Crystal; Symmetry; Method; Computed energy gap [eV]; experiment
SrCoF4; I4_1/a, #88; HSE06 hybrid DFT; 5.66; -
chalcopyrite CuInS2; -; r²SCAN-L; 0.18; band gap = 1.56 eV